Calculated properties

formula; symmetry; case; functional; remark; result
Cs2RbVOF5; I4mm; -; PET-OMat-S (machine-learned potential); -; "c44 10.21 GPa; Poisson's ratio (Voigt–Reuss–Hill average) 0.300; polycrystalline longitudinal sound velocity 3.481 km s⁻¹; aggregate shear-wave velocity VS 1.861 km s⁻¹; elastic Debye temperature θD 226.1 K"
CuGaTeS; Cc; copper vacancy defect; HSE06 hybrid DFT; -; "acceptor ionization energy (0/-1) 0.04 eV; Ec − ε(0/-1) 1.59 eV"
Ni2CoTeO6; R3; at 300 K; r2SCAN+U; -; "median mean free path of heat carriers 61 nm; median group velocity of heat-carrying phonons 3.4 km s⁻¹; median phonon lifetime (heat-carrying modes) 15 ps"
Ir(111)/ZrSiO4(101) (zircon type); -; -; r2SCAN+rVV10; this method failed a lab check: a work of adhesion's change between two substrates; "ideal work of separation 1.15 J m⁻²; work of adhesion (capped at twice the metal surface energy) 1.15 J m⁻²; Young contact angle θY 127 °"